First-principles data

## CsTmCdTe3 (space group Cmcm)
revPBE+D3 results
unit cell volume (24 atoms): 852.5 Å³
volume per atom: 35.52 Å³

## RbCuS (space group I4/mmm)
r²SCAN results
cell volume (24 atoms): 787.9 Å³

## monoclinic Pb3STe2 (space group C2/m)
PET-MAD-S 1.6 (machine-learned potential) results
cell volume (Z = 2): 387.3 Å³

## rhombohedral Ga7NP6 (space group R3m)
PBEsol results
unit cell volume (hexagonal axes): 791.3 Å³
number of atoms in the cell: 42
volume per atom: 18.84 Å³